Computed values

Ti3LiAl2 [Cmmm] was studied in PBEsol, where its cell volume V (Z = 2) equals 188.6 Å³.
Sc2TaV5Ru8 [I4/mmm] was studied in PBEsol, where its cell volume V (32 atoms) equals 448.6 Å³.
Within r²SCAN, Tl2HgSe2 [Pbam] is found to have a cell volume V of 313.9 Å³, a number of formula units Z of 2 and a volume per atom of 31.39 Å³.
Within r²SCAN, CsK4BaMg8Ga8(NO)F48·2H2O [P1] is found to have a cell volume V (78 atoms) of 1083 Å³.
Within PBE, YBAlN3 [P21] is found to have a cell volume V (Z = 2) of 124.6 Å³ and a volume per atom of 10.39 Å³.
MgMnVTe3 [P-6m2] was studied in r²SCAN+rVV10, where its cell volume V (12 atoms) equals 292.0 Å³.
CsNaTiO3 [Cmcm] was studied in HSE06, where its cell volume V equals 382.8 Å³ and its number of atoms in the cell equals 24.
Within r²SCAN, Ge4SSeTe2 [C2/m] is found to have a cell volume V of 377.8 Å³ and a number of atoms in the cell of 16.